Calculated properties

Task: estimate the r2SCAN result for Mg5AgGa6 in Immm.
Answer: ε_1 at 633 nm -13 and ε_2 at 633 nm 16